First-principles data

r²SCAN gives NiLaB$_{2}$ (space group Amm2) a DOS within ~0.4 eV of E$_{F}$ of 0.516 states/eV per atom, a Voigt–Reuss–Hill shear modulus of 50.74 GPa, a Hill Young's modulus E$_{H}$ of 133.2 GPa, a maximum phonon frequency at Γ (simulation cell) of 1013 cm^-1, a Poisson's ratio from the Hill-averaged bulk and shear moduli of 0.312 and a polycrystalline longitudinal elastic wave velocity v$_{l}$ of 5.619 km/s.

MS1 predicts that InTlTe (space group Cmc2$_{1}$) (remark: doubtful: it includes the strain energy of another functional's geometry) has a mixing energy relative to In$_{2}$Te and Tl$_{2}$Te in the P63/mmc structure of 4.267 meV/atom.